DFT results

Boltzmann equation in the hybrid HSE06 gives BiMg2InN4 in Pmn21 a coherence fraction κC/κL at 300 K (HSE06, BTE) of 0.26 %, a κL,max/κL,min at 300 K (HSE06, BTE) of 1.69, a smallest eigenvalue of the HSE06 κl tensor at 300 K of 34.7 W m⁻¹ K⁻¹, an average phonon linewidth as a percentage of frequency at 300 K from a BTE calculation at the HSE06 level of 0.42 % and an average κL at 300 K (HSE06, BTE) of 44.91 W m⁻¹ K⁻¹.
Boltzmann equation in the hybrid HSE06 predicts that ordered Mg0.8Hg0.2Se in R3m has a coherence fraction κC/κL at 300 K (HSE06, BTE) of 2.03 %, a κL,max/κL,min at 300 K (HSE06, BTE) of 4.00, a HSE06 Boltzmann-transport lattice thermal conductivity κl along the poorest-conducting direction at 300 K of 1.62 W m⁻¹ K⁻¹, an average phonon linewidth as a percentage of frequency at 300 K from a BTE calculation at the HSE06 level of 2.29 % and a κl,avg (HSE06, T = 300 K) of 4.9 W m⁻¹ K⁻¹.